## HfPdFeGa (I-4m2), [001]–[110] shear strain: +3.6%
PBEsol+DMFT results
Sommerfeld constant: 20.872 mJ/(mol K²)

## Hf<sub>2</sub>VSnSe<sub>8</sub> (P2/m), two-dimensional structure, 2 layers thick
PBEsol+DMFT results
remark: not the ground state
Sommerfeld constant: 23.15 mJ/(mol K²)